Computed values

Q: What does r2SCAN+rVV10 give for BaPt2Bi2 (P4/nmm)?
A: The volume of the unit cell is 260.5 Å³ and the number of formula units Z is 2.